AgCu2S4Ta [I-42m]
functional: r²SCAN shifted to the HSE06 gap
calculated absorption threshold measured from the band-gap energy: 0.32 eV
direct absorption edge (α = 10 μm⁻¹): 2.43 eV
direct optical absorption coefficient α at λ = 589 nm: 2.8 per μm
ideal solar cell efficiency η (thickness L = 0.5 μm, direct absorption): 20.6 %

Fe3S4Ti2 [Cm]
functional: r2SCAN
remark: doubtful
ρ: 4.600 g cm⁻³
average distance from each atom to its closest neighbor: 2.369 Å
a: 12.78 Å
lattice parameter b: 3.388 Å
cell parameter along the c axis: 9.008 Å
lattice parameter β (conventional cell): 133.5 deg

Pt12WZn3 [P4/mmm]
functional: r2SCAN
imaginary part of the interband dielectric function at 0.5 eV: 75
imaginary part of the interband dielectric function at 0.75 eV: 50
imaginary part of the interband dielectric function at 1 eV: 48
imaginary part of the interband dielectric function at 1.25 eV: 43
imaginary part of the interband dielectric function at 1.5 eV: 50
imaginary part of the interband dielectric function at 2 eV: 32

IrNbRuZn [F-43m]
functional: r2SCAN
imaginary part of the interband dielectric function at 0.5 eV: 24
imaginary part of the interband dielectric function at 0.75 eV: 22
imaginary part of the interband dielectric function at 1 eV: 22
imaginary part of the interband dielectric function at 1.25 eV: 25
imaginary part of the interband dielectric function at 1.5 eV: 28
imaginary part of the interband dielectric function at 2 eV: 30

AlFeIn2O6 [R3], at 300 K
functional: r²SCAN+U
phonon frequency below which 50% of the heat is carried for a grain size of 100 nm: 88 cm⁻¹
phonon frequency below which 90% of the heat is carried for a grain size of 100 nm: 170 cm⁻¹

Gd2O9W2 [P2_1/c]
functional: r2SCAN
magnetic moment per atom: 0.00 μ_B/atom

F2H2K2Mg [I4/mmm]
functional: r2SCAN
atomic volume: 14.6 A^3/atom

MoS6TiV2 [R3]
functional: PBEsol
near-Fermi-level density of states (DOS, window half-width ≈ 0.2 eV): 0.599 states/eV per atom

Ca2Pd3Sb [R-3m]
functional: PBEsol
C33: 181.3 GPa
C44: 29.55 GPa
orientationally averaged unscreened plasma frequency: 4.608 eV
basal-plane Drude plasma energy ħω_p: 3.730 eV
c-axis Drude plasma frequency: 5.991 eV
product of resistivity and electron mean free path, averaged over directions: 15.46 10⁻¹⁶ Ω m²

AgAuZn2Zr2 [P-6m2], at 7.5 GPa
functional: PET-MAD-S 1.6 (machine-learned potential)
lowest ω_opt(Γ) (< 0 if imaginary): 80.86 cm⁻¹

Ba2SeH2 [I4/mmm]
functional: HISS
bulk modulus B: 38 GPa

BCo9 [Cmcm], double counting: fixed, bands: pbesol, kelvin: 600
functional: PBEsol+DMFT at 600 K with a fixed double counting, paramagnetic
energy gap from paramagnetic DMFT: 0.0 eV
DFT+DMFT mass enhancement factor: 3.60
electronic specific heat coefficient γ per formula unit from dynamical mean-field theory: 413.7 mJ/(mol K²)
largest PM-state long-lived site magnetic moment along one axis calculated with DMFT: 1.24 μB
highest DMFT-calculated instantaneous local moment along the quantization axis: 1.74 μB

TiRuIrGa [F-43m], at 600 K
functional: r2SCAN
cubic anharmonic force as a percentage of the harmonic force at classical thermal displacements: 15
percentage of the inverse lifetime of heat-carrying phonons due to four-phonon collisions: 9
percent of lattice heat conduction due to interband phonon tunneling: 1

Mo3TiV8 [P3m1]
functional: r2SCAN
Vzz at the Ti nucleus: 0.80 ×10²¹ V/m²
η of the EFG at Ti: 0.00
magnitude of e²qQ/h at the Ti site: 4.78 MHz
highest Ti NQR frequency: 1.02 MHz

Sr2Zn17 [R-3m]
functional: r2SCAN
optical absorption per unit volume of a small spherical particle in water between 400 and 700 nm: 9.5 μm²/μm³
optical absorption per unit volume of a small spherical particle in water between 700 and 1350 nm: 3.6 μm²/μm³

CoIr [I4_1/amd]
functional: r2SCAN
bulk modulus B: 266 GPa

SnTi5Zn2 [I4/mmm]
functional: r2SCAN
Vzz at the Zn nucleus: -4.83 ×10²¹ V/m²
η of the EFG at Zn: 0.00
magnitude of e²qQ/h at the Zn site: 14.2 MHz
highest Zn NQR frequency: 4.27 MHz
Vzz at the Sn nucleus: 2.06 ×10²¹ V/m²
η of the EFG at Sn: 0.00

spinel CuFeRh4S8 [F-43m]
functional: r2SCAN
E_hull: 0.0 meV/atom
energy of cohesion: 4.47 eV atom⁻¹
ρ: 5.47 g cm⁻³

low clinoenstatite magnesium metasilicate
functional: r2SCAN
αV/3 at 1000 K: 10.9 ppm/°C
αV/3 at 1300 K: 11.1 ppm/°C

Ga2Ge2O7 [P21/c]
functional: r2SCAN
high-frequency relative permittivity: 3.35
ionic dielectric constant: 7.92
refraction index: 1.83
linear birefringence: 0.009
below-bandgap Fresnel reflectance: 0.086
electronic polarizability: 13.8 Å³ per formula unit

Ba4AuIn3 [P4/mmm]
functional: r2SCAN
number of 5p electrons per indium atom in filled states: 2.6
mean energy of the filled indium 5p states measured from the Fermi level: -1.04 eV

C24H32FeN2O10 [P-1]
functional: r²SCAN+rVV10
E_hull: 132 meV/atom
energy of cohesion: 4.80 eV atom⁻¹
ρ: 1.54 g cm⁻³

LiMoO6Y2 [P2_1/c]
functional: HSE06
calculated lowest direct bandgap: 1.85 eV

elpasolite Cs2F6FeK
functional: r²SCAN+U
calculated lowest direct bandgap: 4.90 eV